corundum (alumina), Al-site Y complexed with O-site N (YAl–NO) by hybrid DFT (HSE06) -> metastable (2+/+) defect level above the top of the valence band 1.07 eV, metastable (2+/+) defect level below the bottom of the conduction band 7.03 eV